Simulation summary

r2SCAN meta-GGA predicts that orthorhombic Cr$_2$TaWO$_8$ (Imm2) has a volumetric mass density of 7.68 g/cm³ and an atomization energy per atom of 6.35 eV per atom.
r2SCAN+rVV10 gives rhombohedral Na$_4$Ba$_3$S$_5$ (R-3m) a volumetric mass density of 3.33 g/cm³ and an atomization energy per atom of 4.07 eV per atom.